Calculated properties

Task: estimate the HSE06 result for Li2AuAlAs2 in I-42d.
Answer: total spin moment per formula unit 0.00 μB